According to DFT-HSE06, Cs2AcLaSeS3 (Pm) has a conventional cell volume of 278.6 Å³ and a number of atoms in the cell of 8.
According to r2SCAN+rVV10, CaGe₃Te₄ (R3m) has a conventional cell volume (hexagonal axes) of 703.2 Å³ and a number of formula units Z of 3.
According to DFT-PBEsol, VW (R3̄m) has a conventional cell volume (hexagonal axes) of 345.0 Å³ and a number of formula units Z of 12.
At the DFT-r2SCAN level, ScSe₂ (P4/nmm) shows a conventional cell volume of 122.5 Å³ and a number of atoms in the cell of 6.
At the DFT-r2SCAN level, SrCa (P4/mmm) shows a conventional cell volume of 99.56 Å³ and a number of formula units Z of 1.
At the DFT-r2SCAN level, Al₆AsP₂Sb₃ (P3m1) shows a conventional cell volume of 302.5 Å³, a number of formula units Z of 1 and a volume per atom of 25.21 Å³.
At the r2SCAN+rVV10 level, Se₄SnSr₃ (P4/mmm) shows a conventional cell volume of 237.0 Å³, a number of atoms in the cell of 8 and a volume per atom of 29.62 Å³.
According to rSCAN, O₂Ti (P3₁21) has a conventional cell volume (9 atoms) of 176.9 Å³.